Simulation summary

tetragonal WMn2Ni9 (P4/mmm)
functional: r²SCAN
states at Fermi level with spin-orbit coupling: 0.55 per eV per atom
cohesive energy with spin-orbit coupling: 4.73 eV/atom

orthorhombic La7Ni2Te2 (Imm2)
functional: r²SCAN
states at Fermi level with spin-orbit coupling: 0.82 per eV per atom

monoclinic In15SnO24 (C2)
functional: r²SCAN
states at Fermi level with spin-orbit coupling: 0.03 per eV per atom

trigonal HfPt3Zn2 (P-3m1)
functional: r²SCAN
states at Fermi level with spin-orbit coupling: 0.38 per eV per atom
cohesive energy with spin-orbit coupling: 4.83 eV/atom

LiVPt6 (P4/mmm)
functional: r²SCAN
states at Fermi level with spin-orbit coupling: 0.83 per eV per atom
cohesive energy with spin-orbit coupling: 5.13 eV/atom

trigonal TlNiOs2O8 (P-3)
functional: r2SCAN+U
states at Fermi level with spin-orbit coupling: 0.56 per eV per atom

triclinic Ag3I2Br2 (P-1)
functional: r2SCAN+rVV10
states at Fermi level with spin-orbit coupling: 0.41 per eV per atom

orthorhombic ScPtIn2 (Cmcm)
functional: r²SCAN
states at Fermi level with spin-orbit coupling: 0.42 per eV per atom

Ta3Mo2B6 (Cmmm)
functional: r²SCAN
states at Fermi level with spin-orbit coupling: 0.36 per eV per atom

Ba3PtGe3 (C2/m)
functional: r²SCAN
states at Fermi level with spin-orbit coupling: 0.35 per eV per atom

orthorhombic Y6Co2Pt (Immm)
functional: r²SCAN
states at Fermi level with spin-orbit coupling: 0.80 per eV per atom
cohesive energy with spin-orbit coupling: 4.65 eV/atom

trigonal HfNi2P2 (P-3m1)
functional: r²SCAN
states at Fermi level with spin-orbit coupling: 0.51 per eV per atom
cohesive energy with spin-orbit coupling: 5.32 eV/atom

YPt3Ga4 (P4/mmm)
functional: r²SCAN
states at Fermi level with spin-orbit coupling: 0.47 per eV per atom

La3Co4Sn13 (Pm-3n)
functional: r²SCAN
states at Fermi level with spin-orbit coupling: 0.34 per eV per atom

hexagonal Ta2V3Ge (P63/mmc)
functional: r²SCAN
states at Fermi level with spin-orbit coupling: 1.14 per eV per atom

tetragonal Ti2Ni2IrCuAl2 (P-4m2)
functional: r²SCAN
states at Fermi level with spin-orbit coupling: 0.60 per eV per atom
cohesive energy with spin-orbit coupling: 5.14 eV/atom

tetragonal CeTaN2S (P4mm)
functional: r²SCAN
states at Fermi level with spin-orbit coupling: 0.41 per eV per atom

rhombohedral Hf2ZnN (R-3m)
functional: r²SCAN
states at Fermi level with spin-orbit coupling: 0.33 per eV per atom
cohesive energy with spin-orbit coupling: 5.62 eV/atom

monoclinic Bi2CuRhO6 (P21/c)
functional: r2SCAN+U
states at Fermi level with spin-orbit coupling: 0.30 per eV per atom

AuSn2Te (R-3m)
functional: r2SCAN+rVV10
states at Fermi level with spin-orbit coupling: 0.42 per eV per atom

tetragonal Y2RhAu (P4/mmm)
functional: r²SCAN
states at Fermi level with spin-orbit coupling: 0.55 per eV per atom